Calculated properties

r²SCAN+rVV10 run on InSb₂Te₄ [R-3m] finished: shear modulus μ = 14 GPa, Young's modulus (Y) = 38 GPa
HSE run on Cs₂LiYBi₂ [Ibam] finished: calculated band gap = 1.40 eV
r²SCAN run on RuGa₂ [Fddd], at a temperature of 600 K finished: lattice heat conductivity = 3.7 W/(m·K), κ_lat without phonon-isotope scattering = 3.8 W/(m·K), κ_ph with boundary scattering for 100 nm grains = 3.0 W/(m·K), phononic thermal diffusivity = 1.3 mm²/s, volumetric heat capacity at constant volume = 2.91 MJ/(m³ K), C_v-weighted anharmonic phonon linewidth as % of frequency = 2.5
r²SCAN with HSE06 band edges run on Ag₂BeSnS₄ [I-4], antimony-for-tin substitution (SbSn) finished: zero-phonon line energy E_ZPL for capture of a hole by the defect with charge 0 = 1.19 eV, Franck-Condon shift d_FC for capture of a hole by a center of charge 0 = 0.37 eV, mean phonon energy ħω for hole capture at q = 0 = 34 meV, lower bound on the HR factor for hole capture at charge 0 = 10.8, classical barrier for nonradiative hole capture in charge state 0 = 0.46 eV, photoluminescence peak energy for radiative recombination of a valence-band hole with the defect in charge state 0 = 0.82 eV